Simulation summary

crystal	method	SCPH stabilisation temperature with a machine-learned force field corrected to the r2SCAN level [K]	anharmonicity score at 300 K for classical nuclei from SCPH with an r²SCAN-corrected ML potential	lowest static phonon frequency among unit-cell-doubling modes at 300 K from SCPH using an r²SCAN-corrected interatomic potential [cm⁻¹]	lowest static optical phonon frequency at Γ (SCPH, r²SCAN-corrected potential, 300 K) [cm⁻¹]	static ω of the lowest optical phonon at Γ (if polar, T = 300 K, SCPH, r²SCAN-corrected ML potential) [cm⁻¹]	static ω_min in the supercell (SCPH, r2SCAN-corrected ML potential, T = 300 K) [cm⁻¹]
chalcopyrite silver gallium telluride	self-consistent phonons (a learned potential corrected by r²SCAN, on DFT's structure as the potential relaxed it when warm)	0.0	0.28	27	27	27	22